r²SCAN gives W2CoGe (P4/nmm) a volume of 14.6 Å³/atom.
r²SCAN+rVV10 gives Rb3Bi2USe6 (C2/m) a volume of 31.9 Å³/atom.